[r2SCAN] B33 ZrAl: enthalpy of formation = -0.52 eV per atom [expt.: formation enthalpy = -85 kJ/mol]